Simulation summary

1. orthorhombic Si4C3Ge [#25], at a pressure of 12 GPa: r2SCAN first-shell Ge bond distance (max.) 2.309 Å, volumetric change -6.078 %